Computed values

crystal & space group & case & method & remark & computed E$_{gap}$ [eV] & observed \\
\hline
Ta$_3$WS$_6$ & R3 & +0.8% axial strain in the [11$\bar{2}$0] direction & HSE06 & - & 0.00 & - \\
HgGeF$_6$ & R$\bar{3}$m & keeping the HgHfF$_6$ lattice & MGGAC & - & 3.49 & - \\
MgNbRh$_2$ & I4/mmm & - & r2SCAN & - & 0.00 & - \\
NbRu2 & Fd-3m & - & PBEsol+DMFT & - & 0.00 & - \\
ZrTiZn2Si4 & P4mm & - & HSE03 & - & 0.00 & - \\
In5As3S3 & Pmm2 & - & GW (G₀W₀@r2SCAN) & - & 1.16 & - \\
In3Al3P5Bi & Cm & - & HSE06 & - & 1.07 & - \\
La$_2$NiSnO$_6$ & P2$_1$/c & - & HSE06 & - & 4.76 & - \\
PtCu$_4$Au$_4$ & I4/mmm & - & r2SCAN & - & 0.00 & - \\
zinc-blende AlP & F-43m & on the r2SCAN structure & CAM-B3LYP & - & 5.11 & band gap = 2.43 eV (zincblende, 300 K, indirect) \\
C$_{14}$H$_{26}$N$_2$O$_{10}$ & P1 & - & HSE06 & - & 6.49 & - \\
LuBiO$_3$ & Pnma & - & r2SCAN & - & 3.34 & - \\
Cu$_2$AgAsSeS$_3$ & Cm & - & HSE06 & - & 0.83 & - \\
CsK$_2$MoS$_4$ & Fmm2 & - & HSE06 & - & 0.96 & - \\
Na$_2$Se$_5$ & C2/m & - & r2SCAN+D3(BJ) & - & 0.52 & - \\
Sc$_2$SnP & Cmcm & keeping the Sc$_2$GaP lattice & r2SCAN & - & 0.00 & - \\
V2Ni12Si7 & P-3 & - & HSEsol & - & 0.00 & - \\
KBa$_2$SbO & C2/m & - & r2SCANh & - & 1.01 & - \\
MnTi2S4 & C2/m & - & r2SCAN & - & 0.00 & - \\
BaLuCo4O7 & Cc & - & HSE06 & - & 2.03 & - \\
CaMnGeO$_4$ & Pnma & - & r2SCAN+U & - & 2.45 & - \\
HgBeS$_2$ & I$\bar{4}$2d & - & DD-r2SCANH with spin-orbit coupling & - & 2.81 & - \\
CuSn$_2$SeS$_3$ & R$\bar{3}$m & - & r2SCAN & - & 0.00 & - \\
Ag$_2$CrSe$_2$F & Pmmn & NM calculation & PBEsol & - & 0.00 & - \\
TiGeSi & Fdd2 & - & r2SCAN+rVV10 & - & 0.00 & - \\
C$_{26}$H$_{24}$Cl$_6$Ga$_2$P$_2$ & P$\bar{1}$ & - & HSE06 & - & 4.84 & - \\
TmAl3(BO3)4 & R32 & - & HSE06 & 4f levels left out & 7.63 & - \\
Cd$_2$Mg$_4$S$_5$Se & P3m1 & [11$\bar{2}$0]–[0001] shear strain: +4.5% & PBE0 & - & 2.97 & - \\
CsNa(BH4)2 & R-3m & - & HSE06 & - & 6.77 & - \\
In$_4$AlN$_2$As$_3$ & R3m & (11$\bar{2}$0)-oriented surface, 3.9 Å thick & HSE06 & - & 2.45 & - \\
CrThS3 & Pnma & - & r2SCAN & - & 0.62 & - \\
LiThAlSi$_2$ & I$\bar{4}$m2 & - & HSE06 & - & 0.00 & - \\